Computed values

We ran r2SCAN on Mn₂V (Fd-3m) and found that its V/N is 11.6 Å³ per atom.
We ran HSEsol on Bi₂Br₉Cs₃ (P-3m1) and found that its ΔH_f is -1.35 eV/atom.
We ran PBEsol on Si₂Ta₃Ti(100) surface (Cmmm) and found that its surface energy σ is 2.85 J m-2.
We ran HSE06 on SmLuS3 (Cmcm) (remark: 4f levels left out) and found that its theoretical band gap is 1.51 eV.
When GaInSe₂Te₂Zn (C2) is calculated with r2SCAN+rVV10, the K/G is 1.83, the longitudinal acoustic velocity is 3.46 km s⁻¹, the shear wave velocity is 1.95 km s⁻¹, the average speed of sound is 2.17 km s⁻¹, the Θ_D is 211 K and the κ_min is 0.44 W m-1 K-1.
We ran r2SCAN on SrAl4O7 (C2/c) and found that its r.m.s. amplitude of vibration of strontium parallel to the a axis at 298 K is 0.095 angstrom, its rms vibrational amplitude of Sr in the b direction at 298 K is 0.079 angstrom, its u_rms of Sr along c at 298 K is 0.084 angstrom, its r.m.s. amplitude of vibration of aluminum parallel to the a axis at 298 K is 0.072 angstrom, its rms vibrational amplitude of Al in the b direction at 298 K is 0.069 angstrom and its u_rms of Al along c at 298 K is 0.067 angstrom.
When CaFeO₄ (I4₁/a) is calculated with r2SCAN, the V/N is 12.2 Å³ per atom.
We ran LDA+SOC on Cu₆MnPt₂(100) surface (C2/m) (5.3 Å slab) (remark: not the ground state) and found that its net spin moment is 0.47 Bohr magnetons per atom.
When Nb3Pt2 (I4/mmm) is calculated with HSE06, the compression modulus is 238 GPa.
When Ni₂O₇V₂ (P2₁/c) (at T = 600 K) is calculated with r2SCAN+U, the median phonon mean free path for heat conduction is 30 nm, the thermal-conductivity-weighted median phonon group velocity is 3.4 km s⁻¹ and the median τ_ph (heat carriers) is 6.4 ps.
When MnMoN₄Sr₂ (Pmmn) is calculated with r2SCAN, the Weiss constant θ is -464 K.
We ran r2SCAN on M-O₄SmTa and found that its electron density-of-states effective mass is 1.8 m_0, its effective density of states in the conduction band at 300 K is 6.2e+19 cm^-3, its energy offset of the second conduction band from the first is 0.17 eV, its hole mass is 2.2 m_0, its valence band DOS mass is 2.7 m_0 and its hole effective density of states (Nv) at 300 K is 1.1e+20 cm^-3.
We ran HSE06 on F₈Ge₂Hf (C2/m) and found that its theoretical band gap is 6.09 eV.
We ran r2SCAN on YCoSn2 (Cmcm) and found that its magnitude of the Co spin magnetic moment with spin-orbit coupling is 0.91 Bohr magnetons.
We ran r2SCAN with HSE06 band edges on a Mg self-interstitial in wolframite-type MgMoO₄ (remark: further charges may be stable) and found that its ZPL position for hole capture by a center of charge +1 is 2.78 eV, its relaxation energy E_rel (hole capture, initial charge +1) is 0.88 eV, its average phonon energy ⟨ħω⟩ for hole trapping at a defect of charge +1 is 75 meV, its lower bound to the Huang-Rhys S factor for hole capture at a centre in charge state +1 is 11.7, its classical nonradiative hole-trapping barrier (defect charge +1 before capture) is 1.03 eV and its vertical emission energy for radiative hole capture by the +1 state is 1.90 eV.
When AsSi (P6₃/mmc) is calculated with r2SCAN, the ΔH_f is -0.10 eV/atom.
We ran r2SCAN+rVV10 on Ce₃Cs₃MnS₈ (R-3m) and found that its 5d-projected local density of states at the Fermi level per eV per cerium atom is 0.008, its 4f-projected local density of states at the Fermi level per eV per cerium atom is 4.57, its 3d-projected local density of states at the Fermi level per eV per manganese atom is 0.021 and its 3p-projected local density of states at the Fermi level per eV per sulfur atom is 0.010.
When CoHfRuSc(110) surface (P4mm) (8.9 Å slab) is calculated with r2SCAN, the net spin moment is 0.20 Bohr magnetons per atom.
We ran r2SCAN on Sr2AgGa3 (Fmmm) and found that its worst-axis ρ_0λ is 47.2 ×10⁻¹⁶ Ω m².
When AmFeKO₆Sr (F-43m) is calculated with HSE06, the theoretical band gap is 1.62 eV.
When B₁₂LaY (P4/mmm) is calculated with r2SCAN, the 5d-projected local density of states at the Fermi level per eV per lanthanum atom is 0.29, the 4f-projected local density of states at the Fermi level per eV per lanthanum atom is 0.15, the 4d-projected local density of states at the Fermi level per eV per yttrium atom is 0.34 and the 2p-projected local density of states at the Fermi level per eV per boron atom is 0.059.
When CeHf₇O₁₆ (P1) is calculated with HSE06 (remark: without LO-TO splitting), the top zone-centre optical mode is 735 1/cm.
We ran r2SCAN on Au₂SbY (R3m) and found that its ε′(633 nm) is 5.1 and its Im(ε) at 633 nm is 24.
When Br₆NaOsTl (P-31c) is calculated with r2SCAN+rVV10, the E_hull is 75 meV atom⁻¹, the E_coh is 3.02 eV/atom, the D_calc is 5.24 g cm⁻³ and the formation energy with SOC is -0.673 eV/atom.
When HgSSe₃Zn₃ (Cm) is calculated with PET-OMat-S (machine-learned potential), the ΔH_f is -0.58 eV/atom.
We ran r2SCAN on Y3Cu4Sn2Si2 (Immm) and found that its stiffness coefficient c44 is 56.8 GPa, its stiffness coefficient c55 is 71.8 GPa and its stiffness coefficient c66 is 79.4 GPa.
We ran r2SCAN on ScNiRhSi2 (I-4m2) and found that its ε_2^inter(0.5 eV) is 64, its ε_2^inter(0.75 eV) is 45, its ε_2^inter(1 eV) is 38, its ε_2^inter(1.25 eV) is 30, its ε_2^inter(1.5 eV) is 22 and its ε_2^inter(2 eV) is 17.
As measured, F3Pu (P-3c1) has a formation enthalpy of -1553 kJ/mol (298 K). We ran r2SCAN on F₃Pu (P6₃/mmc) and found that its ΔH_f is -4.18 eV/atom.
When F₈Na₃Ta (C2/c) is calculated with r2SCAN, the average vibrational frequency of the sodium atoms is 186 1/cm, the average vibrational frequency of the tantalum atoms is 196 1/cm and the average vibrational frequency of the fluorine atoms is 323 1/cm.
We ran HSE06 on neutral antisite As on the Al sublattice (site 2 of 2) in Al₂As₄BGa (R3m) (periodic cell with 32 atoms) and found that its theoretical energy gap between occupied and unoccupied states is 0.000 eV.
When La₃O₁₂Y₅ (P1) is calculated with r2SCAN (remark: signs depend on the cell's orientation), the d33 (SHG) is 0.06 pm/V, the d31 (SHG) is -0.02 pm/V, the d16 (SHG) is -0.02 pm/V and the d32 (SHG) is 0.02 pm/V.
Measurements on InP (F-43m) find an electronic permittivity of 9.55 (zincblende). We ran r2SCAN+D3 on zinc-blende InP (F-43m) and found that its high-frequency dielectric constant is 9.59.